{"compound": "P in Al at 800 K", "method": "r2SCAN meta-GGA", "segregation free energy at grain boundaries (ΔF_seg) [eV]": -0.545, "solute segregation energy at the strongest trapping site [eV]": -0.778, "change in crystal volume due to one solute atom [Å³]": -1.708}
{"compound": "H in Al at 600 K", "method": "r2SCAN meta-GGA", "segregation free energy at grain boundaries (ΔF_seg) [eV]": -0.218, "solute segregation energy at the strongest trapping site [eV]": -0.359, "change in crystal volume due to one solute atom [Å³]": 4.23}